La8As3Se4S [R-3m]
functional: r2SCAN+rVV10
L* value: 50
CIELAB a*: -12
b* value: -10
C*: 16

yttrium zirconium nitride Y₂ZrN₃ [P-3m1]
functional: HSE06
remark: doubtful: it includes the strain energy of another functional's geometry
formation enthalpy: -1.91 eV per atom